Simulation summary

crystal & symmetry & case & method & remark & result \\
\hline
Lu2Co(SO4)2(TeO3)2 & P-1 & 600 K & r2SCAN+U & - & lattice contribution to the thermal conductivity parallel to a 1.6 W/m·K; b-direction phonon thermal conductivity k_ph 1.0 W/m·K; lattice part of the thermal conductivity along c 1.1 W/m·K \\
K3Ce3InS8 & R-3m & - & r2SCAN+rVV10 & - & first-neighbor distance r(In–S) 2.69 angstrom; first-neighbor distance r(Ce–S) 2.81 angstrom; first-neighbor distance r(K–S) 3.19 angstrom \\
Ca2AlGaN2 & P4mm & on the lattice of Ca2InGaN2 & HSE06 & doubtful: the k-mesh, or the interpolation on it, may be too coarse & density of electronic states g(E) within roughly 0.2 eV on either side of the Fermi level 0.109 states/eV per atom \\
double perovskite Sr2InTaO6 & - & electron transport & r2SCAN + SOC & - & highest power factor normalised by the relaxation time at 300 K 7.6 ×10¹⁰ W/(m K² s); highest power factor normalised by the relaxation time at 600 K 16 ×10¹⁰ W/(m K² s); highest power factor normalised by the relaxation time at 900 K 18 ×10¹⁰ W/(m K² s) \\
Ag3(SeO4)F & P-43m & (100) surface & r2SCAN & - & specific surface energy 0.37 J m⁻² \\
LaSb2O4I & P4/mmm & - & HSE06 & - & volume 18.3 Å³ per atom \\
Sr2Cu(OH)6 & P21/c & - & r2SCAN+U & - & mean Bader effective charge Q_B of Sr 1.66 e; mean Bader effective charge Q_B of Cu 1.18 e; mean Bader effective charge Q_B of O -1.32 e; mean Bader effective charge Q_B of H 0.57 e \\
Zn2Sn2Sb3P & C2 & holes & HSE06 + SOC & - & highest power factor normalised by the relaxation time at 300 K 4.4 ×10¹⁰ W/(m K² s); highest power factor normalised by the relaxation time at 600 K 17 ×10¹⁰ W/(m K² s); highest power factor normalised by the relaxation time at 900 K 36 ×10¹⁰ W/(m K² s) \\